{"formula": "L12 MnNi₃", "xc": "GGA-PBEsol", "magnetic moment [μB per formula unit]": 4.81}
{"formula": "Cs2MgMnBr6", "sg": "R-3m", "xc": "r²SCAN+U+rVV10", "net moment [μB/formula unit]": 0.00}
{"formula": "CoRh2Pd", "sg": "I-4m2", "xc": "AM05", "remark": "another spin order may be lower", "total magnetization per formula unit [Bohr magnetons]": 2.66}
{"formula": "AlSi₄C₄N", "sg": "Cmc2₁, #36", "xc": "r²SCAN", "net moment [μB/formula unit]": 0.00}
{"formula": "NaBaTiTaO₆", "sg": "F4̄3m, #216", "xc": "HSE", "total magnetic moment [μB per formula unit]": 0.00}
{"formula": "AgPb₂Nb₃O₁₀", "sg": "Imm2, #44", "xc": "r²SCAN", "magnetic moment [μB per formula unit]": 0.00}
{"formula": "MnFeSi₈", "sg": "Cmmm, #65", "xc": "HSE12s", "remark": "doubtful: the cell isn't fully relaxed; another spin order may be lower", "magnetic moment per formula unit [μB]": 2.63}
{"formula": "niobium dioxyfluoride", "sg": "Imma, #74", "xc": "r²SCAN", "total spin moment [μB/formula unit]": 0.00}
{"formula": "NaMnSiO₄", "sg": "Pnma, #62", "xc": "r²SCAN+U+rVV10", "magnetic moment per formula unit [μB]": 4.00}
{"formula": "Li₂Al₂SiTe₆", "sg": "Cc, #9", "xc": "r²SCANh", "magnetic moment per formula unit [μB]": 0.00}
{"formula": "K4H2Cl", "sg": "R-3m", "xc": "r²SCAN+rVV10", "magnetic moment [μB per formula unit]": 0.00}
{"formula": "CdZr(BO₃)₂", "sg": "P312, #149", "xc": "r²SCAN+rVV10", "magnetic moment [μB per formula unit]": 0.00}